Calculated properties

LiAlH4 (Pnc2, orthorhombic) | HSE06 hybrid DFT | calculated Eg 4.6 eV
Sr3PCl3 (Pm-3m) | HSE06 hybrid DFT | calculated Eg 2.5 eV
Ag2NiSnF8 (P2/m) | r2SCAN+U | calculated Eg 1.7 eV
BaSrCaMoO6 (F-43m, cubic) | DD-r2SCANH with spin-orbit coupling | calculated Eg 4.3 eV
La2HfZrN2O4 (C2, monoclinic) | r2SCAN meta-GGA | calculated Eg 2.8 eV
BaGaGeF (P4/nmm, tetragonal) | HSE06 hybrid DFT | calculated Eg 0.0 eV
La2AgZn4Si3 (P-4m2, tetragonal) | r2SCAN meta-GGA | calculated Eg 0.0 eV
Sr3Fe2O5F2 (I4/mmm) | r2SCAN+U | calculated Eg 2.6 eV
LiBiZn7Sn3O16 (P2) | r2SCAN meta-GGA | calculated Eg 1.3 eV
W2N (P-31m, trigonal), on the lattice of Cr2N | LDA+SOC | calculated Eg 0.0 eV
CsGa3Se5 (P21/c, monoclinic) | DD-r2SCANH with spin-orbit coupling | calculated Eg 3.6 eV
CuBe18BSe20 (I-42m) | HSE06 hybrid DFT | calculated Eg 3.0 eV
SbTe2 (C2/m, monoclinic) | TASK | calculated Eg 0.0 eV
Bi6O7Cl3F (Pnma, orthorhombic) | HSE06 hybrid DFT | calculated Eg 3.9 eV
CrSbS4 (C2/m, monoclinic) | HSE06 hybrid DFT | calculated Eg 0.9 eV
BeZn3STe3 (R3m, rhombohedral) | HSE06 hybrid DFT | calculated Eg 1.6 eV